DFT results

Compound & Symmetry & Theory & Remark & Result \\
\hline
CsNaIn2Br4 & P2/m & MACE-MPA-0 (machine-learned potential) & - & conventional cell volume (8 atoms) 317.1 Å³ \\
SiSb & P$\bar{6}$m2 & DFT-PBE & - & volume of the conventional unit cell (2 atoms) 44.23 Å³ \\
BiNaCl$_{4}$ & P$\bar{1}$ & r2SCAN+rVV10 & - & cell volume V 306.2 Å³; number of atoms in the cell 12 \\
GeSi$_{4}$C$_{5}$ & I$\bar{4}$ & DFT-r2SCAN & - & volume of the unit cell 212.6 Å³; number of formula units Z 2; volume per atom 10.63 Å³ \\
Y3InN4 & C2/m & DFT-PBE & - & unit cell volume 229.7 Å³; number of atoms in the cell 16 \\
AgSb$_{3}$ & R$\bar{3}$m & DFT-r2SCAN & - & unit cell volume (hexagonal axes, Z = 3) 315.8 Å³ \\
CeY2Si2 & P4/mbm & DFT-PBE & - & unit cell volume (Z = 2) 238.5 Å³; volume per atom 23.85 Å³ \\
hexagonal close-packed Lu & - & PET-OMAD-S (machine-learned potential) & - & unit-cell volume 54.09 Å³; number of atoms in the cell 2; volume per atom 27.04 Å³ \\
AlSb & F$\bar{4}$3m & DFT-r2SCAN & - & unit cell volume 235.8 Å³; number of formula units Z 4 \\
Co$_{2}$ZnS$_{4}$ & C2/m & DFT-r2SCAN & - & unit cell volume 219.8 Å³; number of atoms in the cell 14 \\
Cu$_{3}$Co$_{2}$W$_{3}$ & P$\bar{6}$2m & MACE-MPA-0 (machine-learned potential) & - & cell volume V (8 atoms) 106.8 Å³; volume per atom 13.35 Å³ \\
V2CGe & R-3m & DFT-PBEsol & - & unit cell volume (hexagonal axes) 141.4 Å³; number of atoms in the cell 12 \\
AlAuNiZr & P$\bar{6}$m2 & EAM (force field) & - & cell volume V (8 atoms) 142.7 Å³; volume per atom 17.84 Å³ \\
K$_{2}$NiC$_{25}$NPF$_{10}$ & P1 & r2SCAN+rVV10 & - & unit-cell volume 517.6 Å³; number of formula units Z 1; volume per atom 12.94 Å³ \\
Nb2Pt7 & C2/m & DFT-PBEsol & doubtful: it relaxed to a cell whose proportions differ from the given one's by over 8% & cell volume (18 atoms) 286.1 Å³ \\
TeSe$_{2}$ & P$\bar{1}$ & DFT-r2SCAN & - & unit cell volume (Z = 3) 272.4 Å³ \\
ScSbSe$_{2}$Te & R3m & MACE-MPA-0+D3(BJ) (machine-learned potential) & - & volume of the unit cell (hexagonal axes, Z = 3) 393.6 Å³; volume per atom 26.24 Å³ \\
4H-SnS$_{2}$ & - & PBE+D3(BJ) & - & unit cell volume (Z = 2) 135.8 Å³ \\
C$_{11}$H$_{8}$Cl$_{4}$N$_{3}$ORe & P$\bar{1}$ & r2SCAN+rVV10 & - & unit cell volume 699.4 Å³; number of formula units Z 2; volume per atom 12.49 Å³ \\
OsSe$_{2}$ & Pa$\bar{3}$ & DFT (LDA) & - & unit cell volume 205.8 Å³; number of atoms in the cell 12 \\
VZr$_{2}$HfS$_{8}$ & P$\bar{4}$m2 & MACE-MPA-0 (machine-learned potential) & - & volume of the conventional unit cell 236.9 Å³; number of atoms in the cell 12 \\
Sn$_{2}$Au$_{3}$Ag$_{3}$ & C2/m & DFT-r2SCAN & - & conventional cell volume 308.2 Å³; number of formula units Z 2 \\
CrCuAsI & R3m & DFT-PBE & - & volume of the conventional unit cell (hexagonal axes, 12 atoms) 274.5 Å³; volume per atom 22.87 Å³ \\
B$_{7}$AlN$_{8}$ & P3m1 & PET-OMat-S (machine-learned potential) & - & volume of the conventional unit cell (16 atoms) 104.3 Å³ \\